Computed values

BaZn(SeO3)2 (#14), at a temperature of 300 K by r2SCAN meta-GGA -> frequency below which phonons contribute 50% of κ_L in 100 nm grains 37 cm⁻¹, frequency below which phonons contribute 90% of κ_L in 100 nm grains 183 cm⁻¹
TiSe3 (#11), p-type transport by HSE06 + spin-orbit coupling -> maximum PF/τ at 600 K with a Seebeck coefficient of at least 100 μV/K in magnitude 16 ×10¹⁰ W/(m K² s)
Sc3VRu4 (#166) by r2SCAN meta-GGA -> average volume per atom 15.4 Å³ per atom
GaSiO3 (#162) by GW (G₀W₀@r²SCAN) -> calculated energy gap 6.63 eV
Sn7Si2C3 (#8) by MACE-MPA-0 (machine-learned potential) -> Debye temperature Θ_D from the average sound velocity 255.8 K
Co2Ni3Pt4 (#12) by r2SCAN meta-GGA -> product of resistivity and electron mean free path along the least favourable axis 15.3 ×10⁻¹⁶ Ω m², transport spin polarization 50 %
MnNiAs (#189) by r2SCAN meta-GGA -> shear modulus 51 GPa, modulus of elasticity in tension 134 GPa
Y2FeGe2 (#12) by r2SCAN meta-GGA -> Fermi-level density of states 0.48 per eV per atom
Y4Ni2Pd (#122) by r2SCAN meta-GGA -> Y–Ni nearest-neighbor distance 2.67 Å, Y–Pd nearest-neighbor distance 2.82 Å
HoAgSn (P63mc), holes by HSE06 hybrid DFT -> Seebeck coefficient at 600 K and a carrier concentration of 1e+18 cm⁻³ -20 μV/K, Seebeck coefficient at 600 K and a carrier concentration of 1e+19 cm⁻³ -20 μV/K, Seebeck coefficient at 600 K and a carrier concentration of 1e+20 cm⁻³ -19 μV/K, Seebeck coefficient at 600 K and a carrier concentration of 1e+21 cm⁻³ 11 μV/K
Sc3GeN2 (#194) by HSE06 hybrid DFT -> calculated energy gap 0.00 eV
SrCuPuO5 (#15) by r²SCAN+U -> average volume of strontium atoms by Bader partitioning 18.0 Å³, average volume of copper atoms by Bader partitioning 11.7 Å³, average volume of plutonium atoms by Bader partitioning 13.7 Å³, average volume of oxygen atoms by Bader partitioning 15.3 Å³
La4O3Br4 (Pmm2) by r²SCAN shifted to the HSE06 gap -> long-wavelength refractive index 2.41, high-frequency dielectric constant ε_∞ 5.82, refractive index at a wavelength of 589 nm 1.79, long-wavelength refractive-index anisotropy 0.113, double refraction for 589 nm light 0.789, direct absorption edge (α = 1 μm⁻¹) 1.65 eV
PaSc3Os4 (#123) by r2SCAN meta-GGA -> magnetization M 0.00 μB per atom
Si (111)–Hf5Sn3 interface by r2SCAN meta-GGA -> areal energy density of the interface 0.33 J/m²
KGaH2 (Cmcm) by r²SCAN + spin-orbit coupling -> S_a (undoped, 900 K) -888 μV/K, undoped thermopower at 900 K with ∇T along b -860 μV/K, c-axis Seebeck coefficient α_c (undoped, T = 900 K) -141 μV/K
SrCa2Ge (#63) by r2SCAN meta-GGA -> E_coh 2.92 eV/atom, D_calc 2.86 g/cm³
cubic CdS (110) on top of CuAlTe2 (110), lattice match 4 by r²SCAN+rVV10 with HSE06 band edges (remark: this method missed its lab check) -> ΔE_v (CdS relative to CuAlTe2) -1.27 eV, ΔE_c (CdS relative to CuAlTe2) -1.27 eV
K2MgSnTe4 (I-42m) by r²SCAN+rVV10 -> D_calc 4.49 g/cm³, energy above the convex hull of competing phases -25 meV atom⁻¹, E_coh 3.04 eV/atom
Sr2Au3InGe4 (#115), (001) surface, outermost layer Sr, subsurface Au by r2SCAN meta-GGA -> workfunction 2.22 eV
Au (111)/SnO2 (100) stack by r²SCAN+rVV10 (remark: this method failed a lab check: a work of adhesion's change between two substrates) -> work of interfacial separation per unit area 0.76 J/m², metal–substrate work of adhesion W_a (not exceeding 2σ_metal) 0.76 J/m², wetting angle 112 deg
Ti2GeSi3 (#123) by optB88-vdW -> electronic density of states near the Fermi level (within about 0.4 eV) 0.807 states/eV per atom
K2IrCl4F2 (C2/m) by r2SCAN meta-GGA -> Ir–F nearest-neighbor distance 1.94 Å, Ir–Cl nearest-neighbor distance 2.33 Å, K–F nearest-neighbor distance 2.72 Å
B substituting for Si at the WSi2(110)/Si(111) interface, 1.95 x 10^14 cm^-2 by r2SCAN meta-GGA (remark: the contact is strongly strained; the reference site may not be converged; a lone dopant may differ; an idealized interface; this method failed its lab check) -> segregation energy from bulk Si -1.39 eV, impurity segregation energy (interface minus bulk WSi2) -1.60 eV, energy to move the dopant from the silicon interior to the WSi2 interior 0.21 eV
Cu5TeS3 (#62) by r2SCAN meta-GGA -> D_calc 5.63 g/cm³, E_coh 3.59 eV/atom, total DOS at the Fermi energy 0.677 per eV per atom
LaIrAuSn2 (#11), 119Sn Mössbauer spectroscopy by r2SCAN meta-GGA -> mean isomer shift δ with respect to CaSnO3 or SnO2 1.64 mm/s
LaMn2GeSi (#107), (001) biaxial strain, ε = +1.5% by PET-OMat-S (machine-learned potential) -> ΔE vs. the undeformed cell 3.325 meV atom⁻¹, ⟨σ_∥⟩ (tension positive) 1.851 GPa
cubic CdTe, As–Cl complex (As_Te–Cl_Te) by HSE06 hybrid DFT (remark: the host may rearrange around As_Te–Cl_Te(+2)) -> (0/+2) charge transition level above the VBM 0.07 eV, (0/+2) charge transition level below the CBM 1.44 eV
La2PdO4 (#130), at a temperature of 600 K by r2SCAN meta-GGA -> a-axis lattice thermal conductivity of a single 100 nm grain 2.6 W/(m K), lattice contribution to the thermal conductivity along b within one grain of size 100 nm 2.6 W/(m K), grain-interior phonon thermal conductivity parallel to c at 100 nm grain size 2.7 W/(m K)
Cs2UBr5F (#8) by r²SCAN+U -> depth of the opposite-spin VBM below the overall VBM 1.08 eV, energy of the other spin channel's band edge above the conduction band minimum 0.86 eV
MnP-type PdSi (Pnma), -1% biaxial strain in the (001) plane by HSE06 hybrid DFT -> electronic density of states near the Fermi level (within about 0.2 eV) 0.211 states/eV per atom, ΔE vs. the undeformed cell 2.197 meV atom⁻¹, ⟨σ_∥⟩ (tension positive) -2.346 GPa
CsLaY2F10 (#139) by HSE06 hybrid DFT -> calculated energy gap 9.30 eV